Computed values

According to r2SCAN+SOC, the (100) surface plane of tetragonal RbCl2 (space group No. 139) (film thickness 11.2 Å) (remark: doubtful: it includes the strain energy of another functional's geometry) has a surface energy of 0.3 J/m². At the r2SCAN+U+rVV10 level, rhombohedral PdMn3O8 (space group No. 166) shows an electrons per atom (filled shells, Mn 3d) of 4.8, a band centre from the valence band top (filled shells, Mn 3d) of -4.00 eV, an electrons per atom (filled shells, Pd 4d) of 7.8, a band centre from the valence band top (filled shells, Pd 4d) of -3.71 eV, an electrons per atom (filled shells, O 2p) of 4.8 and a band centre from the valence band top (filled shells, O 2p) of -3.07 eV.